GGA-PBEsol gives TiAgZn (space group P-6m2) a unit cell volume of 46.37 Å³ and a number of formula units Z of 1. PBE+U gives K2Fe3TiF12 (space group C2/m) a unit cell volume (36 atoms) of 602.6 Å³. GGA-PBEsol predicts that Na4Co3IrTe8 (space group R-3m) has a unit-cell volume (hexagonal axes) of 1323 Å³, a number of atoms in the cell of 48 and a volume per atom of 27.56 Å³. DFT-LDA gives ordered Sc0.5In0.5N (space group R-3m) a cell volume (hexagonal axes, 24 atoms) of 276.4 Å³ and a volume per atom of 11.52 Å³. r2SCAN+D3(BJ) gives Ge2HCl5 (space group P21/c) a unit cell volume of 856.6 Å³, a number of formula units Z of 4 and a volume per atom of 26.77 Å³. r2SCAN meta-GGA predicts that Mg2Pt (space group P-62m) has a cell volume V of 162.5 Å³, a number of formula units Z of 3 and a volume per atom of 18.06 Å³. r2SCAN meta-GGA gives Cs2CaZr2F12 (space group R-3m) a unit cell volume (hexagonal axes) of 1004 Å³, a number of atoms in the cell of 51 and a volume per atom of 19.68 Å³. HSE06 hybrid DFT predicts that Eu2Zn4Si3Ge (space group Amm2) has a unit cell volume of 382.6 Å³ and a number of formula units Z of 2.